Task: estimate the r2SCAN+U result for Sr₂Ca₆Mn₈O₂₃ (Pmm2).
Answer: energy above hull 56 meV/atom, states at Fermi level 0.07 per eV per atom, unenhanced Sommerfeld coefficient 6.2 mJ/(mol K²) and density 4.75 g/cm³

Q: What does DFT (r2SCAN) give for AlB2-type ScB₂?
A: The superconducting gap is 0.016 meV, the London penetration depth is 41 nm, the coherence length is 6600 nm, the Sommerfeld coefficient with phonon enhancement is 2.6 mJ/(K² mol of formula units), the states of both spins at Fermi level is 0.28 per eV per atom and the plasma energy is 5.6 eV.
In the lab, ScB2 (P6/mmm) shows a Sommerfeld coefficient of 2.199 mJ/(mol K²).

Q: What does DFT (r2SCAN) give for V₁₃Al₃ (Amm2)?
A: The energy above hull is 27 meV/atom, the cohesive energy is 4.65 eV/atom, the states at Fermi level is 0.76 per eV per atom, the unenhanced Sommerfeld coefficient is 28.8 mJ/(mol K²) and the density is 5.50 g/cm³.

Task: estimate the r2SCAN+rVV10 result for NbS3-HP (P21/m).
Answer: energy above hull 0.0 meV/atom, cohesive energy 4.97 eV/atom, states at Fermi level 0.11 per eV per atom, unenhanced Sommerfeld coefficient 1.08 mJ/(mol K²) and density 4.16 g/cm³
In experiments on NbS3 (distorted ZrSe3 type, P-1), the density is 4.143 g/cm³.

Task: estimate the DFT (r2SCAN) result for DyAsO (Imm2).
Answer: energy above hull 0.0 meV/atom, states at Fermi level 0.13 per eV per atom, unenhanced Sommerfeld coefficient 0.90 mJ/(mol K²) and density 7.65 g/cm³

Q: What does DFT-PBEsol give for GaB₂N₂P (I4̄m2)?
A: The lowest optical phonon at the zone centre (negative if imaginary) is 220.5 cm⁻¹, the mean linear thermal expansion coefficient at 300 K is 4.540 10⁻⁶/K, the thermal expansion coefficient across the c axis at 300 K is 5.755 10⁻⁶/K, the thermal expansion coefficient along the c axis at 300 K is 2.112 10⁻⁶/K, the mean Grüneisen parameter at 300 K is 1.106 and the heat capacity at constant pressure at 300 K is 90.90 J/(mol K).

Q: What does DFT (r2SCAN) give for FeNi6Au (P4/mmm)?
A: The energy above hull is 54 meV/atom, the cohesive energy is 4.51 eV/atom, the states at Fermi level is 0.71 per eV per atom, the unenhanced Sommerfeld coefficient is 13.44 mJ/(mol K²), the density is 10.86 g/cm³ and the formation energy with spin-orbit coupling is -0.022 eV/atom.

Q: What does DFT (r2SCAN) give for ScZr₄Ni₅Sn₅ (R3m)?
A: The energy above hull is 5 meV/atom, the cohesive energy is 5.15 eV/atom, the states at Fermi level is 0.30 per eV per atom, the unenhanced Sommerfeld coefficient is 10.8 mJ/(mol K²), the density is 7.52 g/cm³ and the formation energy with spin-orbit coupling is -0.728 eV/atom.